Computed values

[PBEsol] bcc Ta, 16 GPa: mean linear expansion coefficient α at 300 K = 5.113 ×10⁻⁶ K⁻¹, Grüneisen parameter at 300 K = 1.622, heat capacity C_p at 300 K = 25.09 J/(mol K), S_298.15 = 38.27 J/(mol K); vs experimental value: Ta (Im-3m) at ambient pressure: Grüneisen parameter 1.75 (from cV/beta extrapolated to 0 K), heat capacity 25 J/(mol K) (273 to 373 K), standard entropy 41.5 J/(mol K) (298 K); Ta (bcc, Im-3m) at ambient pressure: linear thermal expansion coefficient 6.55 10⁻⁶/K (273 to 373 K)
[PBEsol] delafossite CuGaO2 (R-3m, no. 166): mean linear expansion coefficient α at 300 K = 6.660 ×10⁻⁶ K⁻¹, Grüneisen parameter at 300 K = 1.068, heat capacity C_p at 300 K = 78.20 J/(mol K), S_298.15 = 83.52 J/(mol K); vs experimental value: standard entropy 83.3 J/(mol K) (298 K)